Computed values

Calculations on SnGeSi (space group Pm) with PET-MAD-S 1.6 (machine-learned potential) yield a cell volume V (12 atoms) of 308.6 Å³. With r2SCAN, we obtain for In4GaPSb4 (space group R3m, No. 160) a cell volume V (hexagonal axes) of 966.9 Å³ and a number of formula units Z of 3. Calculations on Ce2AuZnSi2 (space group P-6m2) with PBEsol yield a cell volume V (Z = 1) of 123.9 Å³. Calculations on ZrIn2Ga (space group I4/mmm) with HSE06 yield a cell volume V of 164.9 Å³, a number of formula units Z of 2 and a volume per atom of 20.61 Å³. Calculations on Co2AsTe2 (space group P63/mmc) with r2SCAN+rVV10 yield a cell volume V of 189.4 Å³ and a number of atoms in the cell of 10. Calculations on Pd6B (space group R-3) with r2SCAN yield a cell volume V (hexagonal axes, 21 atoms) of 295.5 Å³. With r2SCAN, we obtain for Er2OS2 (space group P21/c, No. 14) a cell volume V (20 atoms) of 372.0 Å³ and a volume per atom of 18.60 Å³. With HSE06, we obtain for TiMo5Ge2 (space group P-4m2) a cell volume V (8 atoms) of 118.5 Å³. With r2SCAN, we obtain for FeIr3 (space group P63/mmc, No. 194) (remark: not the ground state) a cell volume V of 110.2 Å³, a number of atoms in the cell of 8 and a volume per atom of 13.77 Å³. Calculations on Mn2Ir4InAl (space group P4/mmm, No. 123) with r2SCAN yield a cell volume V of 116.3 Å³ and a number of formula units Z of 1. With PBEsol, we obtain for CuLaOTe (space group P4/nmm, No. 129) a cell volume V of 156.9 Å³ and a number of atoms in the cell of 8. Calculations on BaIn2Ga2 (space group I4/mmm, No. 139) with r2SCAN yield a cell volume V of 259.0 Å³ and a number of atoms in the cell of 10. Calculations on In3GaN4 (space group Pm, No. 6) with GFN1-xTB (tight binding) yield a cell volume V of 128.9 Å³, a number of formula units Z of 1 and a volume per atom of 16.11 Å³. With r2SCAN, we obtain for Ag2CdF4 (space group Cmmm, No. 65) a cell volume V (14 atoms) of 239.0 Å³ and a volume per atom of 17.07 Å³. Calculations on Sr6IrAu3 (space group P21/c, No. 14) with r2SCAN yield a cell volume V (Z = 2) of 688.4 Å³. Calculations on CuSnZn2O4 (space group P2/m, No. 10) with r2SCAN yield a cell volume V of 103.4 Å³ and a number of atoms in the cell of 8. With rVV10, we obtain for SO3 (space group P21/c) a cell volume V of 211.4 Å³ and a number of atoms in the cell of 16. With PBE, we obtain for GaAl3O6 (space group R3, No. 146) a cell volume V (hexagonal axes) of 272.3 Å³, a number of formula units Z of 3 and a volume per atom of 9.076 Å³. With SevenNet-l3i5+D3(BJ) (machine-learned potential), we obtain for Ga5P2As2Sb (space group Imm2) a cell volume V (20 atoms) of 454.2 Å³. With PBEsol, we obtain for Na2ThP2 (space group P-3m1, No. 164) a cell volume V of 120.1 Å³ and a number of formula units Z of 1. With r2SCAN, we obtain for NaNbWO6 (space group P-421m, No. 113) a cell volume V (Z = 2) of 223.9 Å³ and a volume per atom of 12.44 Å³. Calculations on SnGeSi2O8 (space group P3, No. 143) with MACE-MPA-0 (machine-learned potential) yield a cell volume V of 225.2 Å³ and a number of atoms in the cell of 12. Calculations on Mg3HgO4 (space group R-3m) with r2SCAN yield a cell volume V (hexagonal axes) of 252.0 Å³ and a number of formula units Z of 3. Calculations on Mn2FeIr2CoAl2 (space group P-4m2, No. 115) with r2SCAN (remark: doubtful) yield a cell volume V of 105.3 Å³ and a number of atoms in the cell of 8. Calculations on Zr4CrZn3 (space group P4/mmm) with PBEsol yield a cell volume V of 140.0 Å³ and a number of atoms in the cell of 8. With rev-vdW-DF2, we obtain for gamma′-gallium selenide (space group R-3m, No. 166) a cell volume V (hexagonal axes) of 300.1 Å³ and a number of formula units Z of 6. Calculations on Ti2MoGa2 (space group P4/mbm, No. 127) with SevenNet-0 (machine-learned potential) yield a cell volume V of 160.2 Å³ and a number of atoms in the cell of 10. Calculations on TaZn5Ga3 (space group Cmcm, No. 63) with r2SCAN yield a cell volume V (36 atoms) of 537.5 Å³. With PBE, we obtain for CoAgBr2 (space group R3m) a cell volume V (hexagonal axes, 12 atoms) of 301.3 Å³ and a volume per atom of 25.11 Å³. Calculations on NaSbSeS (space group R3m, No. 160) with r2SCAN yield a cell volume V (hexagonal axes) of 291.7 Å³ and a number of atoms in the cell of 12. With r2SCAN, we obtain for Cd2YAg (space group Imm2) a cell volume V of 173.1 Å³ and a number of atoms in the cell of 8. With PBE+D3(BJ), we obtain for SbAlSe2Te (space group R3m, No. 160) a cell volume V (hexagonal axes, Z = 3) of 380.1 Å³.